Formula  Symmetry  Method  Result
GeC  P-6m2  PBEsol  unit cell volume (Z = 1) 21.93 Å³
wurtzite CdSe  -  PBEsol  unit cell volume (4 atoms) 112.9 Å³
Pb3HgSe4  R-3m  GFN1-xTB (tight binding)  unit cell volume (hexagonal axes, Z = 3) 605.1 Å³
KCe2InBr8  P2/m  r2SCAN+U  unit cell volume (12 atoms) 477.8 Å³; volume per atom 39.82 Å³
CuGaSiSe4  I-4  r²SCAN  unit cell volume (14 atoms) 325.9 Å³
Hf2NbPt  Fm-3m  rMS-RPBEl  unit cell volume 289.6 Å³; number of atoms in the cell 16
NiGe  P213  MS-PBEl  unit cell volume 101.3 Å³; number of formula units Z 4
spinel ZnSc2Se4  -  PET-OMat-S (machine-learned potential)  unit cell volume 1361 Å³; number of formula units Z 8; volume per atom 24.31 Å³
HfSi4CGe4  R3m  PBE  unit cell volume (hexagonal axes) 593.8 Å³; number of formula units Z 3; volume per atom 19.79 Å³
zinc-blende GaSb  F-43m  PBE  unit cell volume 240.2 Å³; number of formula units Z 4
MnFe2OsPt2  P4/mmm  PBE  unit cell volume 82.74 Å³; number of formula units Z 1
Pb5Zn2F14  P-1  r²SCAN  unit cell volume (42 atoms) 629.6 Å³
YTaGe  P4/nmm  r²SCAN  unit cell volume 126.4 Å³; number of atoms in the cell 6
Ga3AsSeS2  Cm  r2SCAN+rVV10  unit cell volume 323.0 Å³; number of formula units Z 2
PtNiSi2  Pmn21  PBEsol  unit cell volume (Z = 2) 107.6 Å³
PtCu2  P21/m  MEAM (force field)  unit cell volume 78.54 Å³; number of formula units Z 2; volume per atom 13.09 Å³